Computed values

According to DFT-r2SCAN, YSc2MgPt2 (P-3m1) has an interband ε2 (3 eV) of 9.0 and an interband ε2 (5 eV) of 7.7.

At the r2SCAN with HSE06 band edges level, the point defect Al_Zn in Cd2ZnO3 (Imm2, No. 44) (at the chemical potential limit most favorable to the defect) (remark: further charges may be stable; Its formation energy is below zero at every Fermi level, so either the crystal takes up this defect in bulk, or a competing phase that would limit it isn't listed) shows a formation energy with Fermi level at valence band top (charge +1) of -2.08 eV.

According to the Boltzmann equation for a metal (on r2SCAN's electron-phonon coupling, with PBEsol's spin-orbit correction), HfCuSiAs (P4/nmm, No. 129) has a mean free path of electrons at 300 K in r2SCAN, with any correction for spin-orbit coupling of 18.2 nm, a phonon-limited resistivity at 300 K in r2SCAN, with any correction for spin-orbit coupling of 17.26 μΩ cm, a resistivity at 300 K of a square wire 8 nm wide in r2SCAN, with any correction for spin-orbit coupling of 46.2 μΩ cm, a Drude lifetime of the electrons at 300 K in r2SCAN, with any correction for spin-orbit coupling of 23.6 fs, a ratio of the highest to the lowest resistivity by direction of 4.26 and a phonon-limited resistivity at 300 K along the best direction of 12.86 μΩ cm.

According to DFT-r2SCAN, Sr2ZnSnO5 (Cmc2_1, No. 36) (remark: signs depend on the cell's orientation) has a second-harmonic coefficient (d32) of 0.71 pm/V, a second-harmonic coefficient (d31) of -0.56 pm/V and a second-harmonic coefficient (d33) of -0.16 pm/V.

At the r2SCAN+rVV10 level, C35H24N2O14Rh2 (P-1, No. 2) shows a gap slope with pressure of 19.6 meV/GPa, a calculated gap slope with log volume of -0.23 eV, a calculated least direct gap slope with log volume of -0.24 eV and a hydrostatic bulk modulus of 11.8 GPa.

At the DFT-r2SCAN level, Ba3Pt2In3 (Cmcm, No. 63) shows a states at the Fermi level of 0.66 per eV per atom.

At the HSE06+SOC level, hole transport in PtSnO4 (I4_1md, No. 109) shows a Seebeck coefficient at 300 K (doping 1e+18 per cm³) of 720 μV/K, a Seebeck coefficient at 300 K (doping 1e+19 per cm³) of 522 μV/K, a Seebeck coefficient at 300 K (doping 1e+20 per cm³) of 326 μV/K and a Seebeck coefficient at 300 K (doping 1e+21 per cm³) of 144 μV/K.

According to r2SCAN+U and HSE06, Na2MnGeO4 (Pc, No. 7) (remark: signs depend on the cell's orientation) has a piezoelectric stress coefficient (e11) of -0.90 C/m², a piezoelectric stress coefficient (e12) of 0.37 C/m², a piezoelectric stress coefficient (e13) of 0.45 C/m², a piezoelectric stress coefficient (e15) of 0.01 C/m², a piezoelectric stress coefficient (e24) of 0.01 C/m² and a piezoelectric stress coefficient (e26) of 0.30 C/m².

At the r2SCAN+rVV10 level, TlTeO4 (R-3m) shows a density of 7.28 g/cm³, an energy above competing phases of 96 meV/atom, a cohesive energy of 3.66 eV/atom and a states at Fermi level of 0.24 per eV per atom.

At the DFT-r2SCAN level, NiIr3 (P-6m2, No. 187) shows a net magnetic moment of 0.0 μB/atom.

At the r2SCAN+rVV10+SOC level, ordered Nb2Te0.5S0.5 (Imma, No. 74) shows a calculated band gap of 0.0 eV.

At the DFT-r2SCAN level, Zr2NiCu3Si4 (P-4m2, No. 115) shows a shear modulus of 86.8 GPa, a Young's modulus of 221 GPa, a Poisson ratio of 0.27, a density of 6.43 g/cm³, a hydrostatic bulk modulus of 163 GPa and a universal anisotropy index of 0.14.

At the DFT-r2SCAN level, SrHfRh (P4/nmm) shows a plasma frequency of 2.91 eV, a rms Fermi velocity of 3.26 ×10⁵ m/s, a resistivity times mean free path of 21.0 ×10⁻¹⁶ Ω m², a lowest plasma frequency of 1.67 eV, a highest plasma frequency of 3.36 eV and a resistivity times mean free path along best axis of 16.1 ×10⁻¹⁶ Ω m².

At the DFT-r2SCAN level, LiY2Ti2O5S2 (Immm, No. 71) (remark: metallic, and in good metals electrons carry most of the heat) shows a bulk over shear modulus of 1.89, a longitudinal sound speed of 7.46 km/s, a transverse sound speed of 4.15 km/s, a mean sound speed of 4.62 km/s, a Debye temperature of 572 K and a minimum lattice thermal conductivity of 1.5 W/(m K).

According to r2SCAN+rVV10, CsHoSiS4 (P2_12_12_1, No. 19) (absolute temperature 600 K) has a lattice thermal conductivity of 0.58 W/(m K), an isotopically pure lattice thermal conductivity of 0.58 W/(m K), a lattice thermal conductivity in 100 nm grains of 0.53 W/(m K), a lattice thermal diffusivity of 0.38 mm²/s, an isochoric heat capacity of 1.53 MJ/(m³ K) and a heat capacity weighted anharmonic linewidth percent of frequency of 4.8.

At the DFT-r2SCAN level, Y2Pt3AgSi4 (P-4m2, No. 115) shows a unscreened plasma energy of free electrons of 5.16 eV, a least unscreened plasma energy over polarisations of 4.05 eV, a lowest plasmon of 17.51 eV, a plasmonic quality −ε1/ε2 at 633 nm of 0.28, a sunlight absorbed by an opaque piece of 44 % and a daylight through a 10 nm film of 42 %.